{"compound": "Hg2InTaO6", "space_group": "R-3, #148", "method": "r2SCAN+rVV10", "volume of the unit cell (hexagonal axes, Z = 3) [Å³]": 380.4}
{"compound": "ferroelectric LiTaO3", "method": "PBEsol", "volume of the unit cell (hexagonal axes, 30 atoms) [Å³]": 314.5, "volume per atom [Å³]": 10.48}